Calculated properties

Within r2SCAN, epsilon1-Cu3Ge [Pmmn] is found to have a 11 component of the elastic stiffness tensor in Voigt notation of 228 GPa, a 12 component of the elastic stiffness tensor in Voigt notation of 109 GPa, a 13 component of the elastic stiffness tensor in Voigt notation of 113 GPa, a 22 component of the elastic stiffness tensor in Voigt notation of 202 GPa, a 23 component of the elastic stiffness tensor in Voigt notation of 112 GPa and a 33 component of the elastic stiffness tensor in Voigt notation of 204 GPa.
Within r2SCAN, orthorhombic Zn5Te4S [Imm2] is found to have a refractive index na (E ∥ a) of 2.735, a refractive index nb (E ∥ b) of 2.742 and a refractive index for light polarized along the c axis of 2.726.
TiPtGe(110) on top of PbSe(110) was studied in r2SCAN+rVV10, where its work of interfacial separation equals 1.92 J/m^2 and its shortest distance across the interface equals 2.60 angstrom.
A Cr-on-Ga substitution in orthorhombic GaTeCl [Pnnm] was studied in r2SCAN+rVV10 with HSE06 band edges, where its zero-phonon line energy E_ZPL for capture of a hole by the defect with charge -1 equals 1.60 eV, its relaxation energy for hole capture in charge state -1 equals 0.37 eV, its avg. phonon energy (h⁺ capture at q = -1) equals 20 meV, its classical activation barrier to radiationless hole capture at a centre of charge -1 equals 1.04 eV, its luminescence band maximum for radiative capture of a hole by the defect with charge -1 equals 1.23 eV and its full width at half maximum of the emission band at 300 K for hole capture at charge -1 equals 0.33 eV.
trigonal Ta2Nb3HfC6 [P3m1] was studied in PBEsol, where its second-order elastic constant C33 equals 560.7 GPa, its second-order elastic constant C44 equals 256.7 GPa, its Poisson's ratio (Voigt–Reuss–Hill average) equals 0.216, its longitudinal wave speed cL in a polycrystal equals 7.439 km s⁻¹, its transverse elastic wave velocity in the polycrystal equals 4.476 km s⁻¹ and its Debye temperature from elastic wave velocities equals 659.3 K.
Within r2SCAN+U+rVV10, triclinic CoSb2O3Br2 [P-1] is found to have a hydrostatic pressure coefficient of the energy gap of -17.5 meV/GPa, a computed band-gap deformation potential dE_g/d ln V of 0.39 eV, a computed direct-gap volume deformation potential aV of 0.13 eV, a volume dependence of the magnetic moment, ∂ln m/∂ln V of 0.00 and a bulk modulus B of 22.2 GPa.
orthorhombic La2RhAuCd4 [Amm2] was studied in r2SCAN, where its interband part of Im ε(ω) at a photon energy of 0.5 eV equals 61, its interband part of Im ε(ω) at a photon energy of 0.75 eV equals 32, its interband part of Im ε(ω) at a photon energy of 1 eV equals 22, its interband part of Im ε(ω) at a photon energy of 1.25 eV equals 25, its interband part of Im ε(ω) at a photon energy of 1.5 eV equals 20 and its interband part of Im ε(ω) at a photon energy of 2 eV equals 22.
rhombohedral Si2O [R-3m] was studied in r2SCAN, where its mean atomic volume equals 17.7 Å3/atom.
The (211) facet of tetragonal CaRh4As2 [P4_2/mnm] was studied in BEEF-vdW, on RPBE's structures, where its H adsorption energy (BEEF-vdW) equals -0.68 eV, its S adsorption energy (BEEF-vdW) equals -1.97 eV and its BEEF-vdW adsorption energy difference (H minus S) equals 1.28 eV.
Within AM05, tetragonal Au2Ag2Ga [P4/mbm] (-3% strain applied along the [110] axis) is found to have a near-Fermi-level density of states (DOS, window half-width ≈ 0.2 eV) of 0.322 states/eV per atom.
orthorhombic W2Ta [Cmcm] (constrained to the W2Mo lattice) was studied in MACE-MPA-0 (machine-learned potential), where its min. optical phonon freq. at Γ (imag. as negative) equals 131.4 1/cm.
triclinic CrTi6O12 [P-1] was studied in r2SCAN+U, where its hole mass along an axis tilted 19° from [1−10] equals 6.1 m₀, its m* of holes at 12° from the normal to (001) equals 16 m₀ and its hole mass along an axis tilted 23° from [110] equals 28 m₀.
cubic VMnFe6 [Pm-3] was studied in r2SCAN, where its V-3d N(EF) per eV per V atom equals 0.55, its Mn-3d N(EF) per eV per Mn atom equals 0.64 and its Fe-3d N(EF) per eV per Fe atom equals 0.45.
L10 MnPd was studied in r2SCAN, where its root mean square atomic displacement (Mn, ∥ c, 298 K) equals 0.070 angstrom, its root-mean-square displacement of manganese perpendicular to the c axis at 298 K equals 0.074 angstrom, its root mean square atomic displacement (Pd, ∥ c, 298 K) equals 0.073 angstrom and its root-mean-square displacement of palladium perpendicular to the c axis at 298 K equals 0.068 angstrom.
orthorhombic BaZn2O3 [Cmc2_1] was studied in vdW-DF3-opt2, where its formation energy from the elements equals -2.00 eV per atom.
Within r2SCAN with HSE06 band edges, a missing Pd atom in trigonal BaPdTeO6 [P312] (remark: further charges may be stable) is found to have a zero-phonon line energy E_ZPL for capture of a hole by the defect with charge -1 of 1.93 eV, a relaxation energy for hole capture in charge state -1 of 1.09 eV, a luminescence band maximum for radiative capture of a hole by the defect with charge -1 of 0.84 eV and a full width at half maximum of the emission band at 300 K for hole capture at charge -1 of 0.58 eV.
Within r2SCAN, rhombohedral LaGe3 [R-3m] (remark: has imaginary modes) is found to have a wavenumber of the most imaginary phonon mode of -49 1/cm and a max. phonon frequency of 218 1/cm.
Within B1WC, trigonal NaTlCu2Te2 [P-3m1] is found to have a computed VBM–CBM gap of 1.20 eV.
Within r2SCAN, tetragonal NiCu3 [P4/mmm] is found to have a lightness in the CIE L*a*b* color space of 84, a CIELAB a* of 1, a CIELAB b* (+ yellow, − blue) of 5 and a CIELAB chroma C* of 5.
Within r2SCAN, a neutral missing Nb atom in D022 NbPd3 [I4/mmm] (at the Nb-rich extreme) is found to have a formation energy without structural relaxation of 2.64 eV and a net magnetic moment change Δμ of 0.0 Bohr magnetons.
rhombohedral Rb4Y3PaSe8 [R-3m] was studied in r2SCAN+rVV10, where its formation energy from the elements equals -1.90 eV per atom.
tetragonal VIr2Zn [P4/mmm] (under 2 GPa pressure) was studied in PBEsol, where its near-Fermi-level density of states (DOS, window half-width ≈ 0.2 eV) equals 0.744 states/eV per atom and its Fermi velocity averaged over the Fermi surface equals 5.092 10⁵ m/s.
Within r2SCAN, orthorhombic YNbON2 [Pmc2_1] is found to have a formation energy from the elements of -2.10 eV per atom.
monoclinic In2AlGa2P4As [Cm] (-1.2% strain applied along the [100] axis) was studied in PET-OMat-S (machine-learned potential), where its strain-induced change in total energy equals 1.153 meV/atom and its uniaxial stress (tension positive) equals -1.326 GPa.